HSE gives ordered W0.25Mo0.75O2 [Immm] a theoretical band gap of 0.00 eV.

r²SCAN gives Sc3PdPt2In3 [P-62m] (remark: metallic, and in good metals electrons carry most of the heat) a bulk over shear modulus of 2.78, a longitudinal sound speed of 4.29 km/s, a transverse sound speed of 2.12 km/s, a mean sound speed of 2.38 km/s, a Debye temperature of 264 K and a minimum lattice thermal conductivity of 0.66 W/(m K).

r2SCAN with HSE06 band edges predicts that oxygen-site nitrogen in cuspidine-type Pr4Ga2O9 (site 4e at 0.07 0.75 0.89) (remark: 4f levels left out) has a transition level above valence band (+3/+2) of 1.28 eV, a transition level below conduction band (+3/+2) of 3.88 eV, a transition level above valence band (0/-1) of 2.10 eV and a transition level below conduction band (0/-1) of 3.05 eV.

r2SCAN with HSE06 band edges gives a magnesium-site vacancy in CaMg3GeN4 [Cm] (site 2a at 0.79 0 0.15) a transition level above valence band (-1/-2) of 1.14 eV and a transition level below conduction band (-1/-2) of 1.19 eV.

r2SCAN+rVV10 gives C8H10Br2N6O2Zn [P-1] a theoretical least direct gap of 3.67 eV.

r²SCAN predicts that La3SbO4Cl4 [Pmm2] (at 300 K) has a frequency below which heat is carried (50%) of 59 cm-1 and a frequency below which heat is carried (90%) of 339 cm-1.

MS1 predicts that MgI2 [R-3m] has a mean electron mass of 0.58 m_e.

r2SCAN+rVV10 predicts that Ag2HgCl6 [P21/c] has an energy above hull of 25 meV/atom, a cohesive energy of 2.30 eV/atom, a density of 4.76 g/cm³ and a formation energy with spin-orbit coupling of -0.637 eV/atom.